Calculated properties

DFT-PBEsol predicts that AuAg2Ga in P-6m2 has a bulk modulus of 121 GPa.